* chalcopyrite SnZnN₂, Ni_Sn: r2SCAN with HSE06 band edges transition level above valence band (+2/+1) 0.24 eV, transition level below conduction band (+2/+1) 0.93 eV, transition level above valence band (+1/0) 0.66 eV, transition level below conduction band (+1/0) 0.51 eV, transition level above valence band (0/-1) 0.95 eV, transition level below conduction band (0/-1) 0.22 eV
* AlSr₂BaO₄F (I4/mcm), V_Sr: r2SCAN with HSE06 band edges (remark: further charges may be stable) transition level above valence band (-1/-2) 1.62 eV, transition level below conduction band (-1/-2) 4.49 eV